compound & symmetry & theory & result \\
\hline
CsSrIrH$_6$ & F-43m, cubic & PBEsol & unit cell volume (36 atoms) 529.9 Å³ \\
Pu$_2$MgRu & I4/mmm, tetragonal & PBE & conventional cell volume (8 atoms) 174.5 Å³ \\
Ag2SnTe3 & Fdd2 & r2SCAN+rVV10 & unit cell volume 3154 Å³; number of formula units Z 16 \\
ScPdGe & P-62m, hexagonal & MACE-MPA-0 (machine-learned potential) & unit-cell volume 155.9 Å³; number of formula units Z 3; volume per atom 17.32 Å³ \\
Cr$_4$IrRh$_3$ & I4/mmm, tetragonal & LDA & volume of the unit cell 195.8 Å³; number of atoms in the cell 16 \\
Ca$_3$SbAs & Pmmn, orthorhombic & r2SCAN+rVV10 & conventional cell volume (Z = 2) 296.1 Å³ \\
GeAs2 & Pbam & r2SCAN+D4 & volume of the conventional unit cell (Z = 8) 580.1 Å³ \\
B2 LuZn & Pm-3m & PET-OMAD-S (machine-learned potential) & cell volume V (Z = 1) 40.20 Å³ \\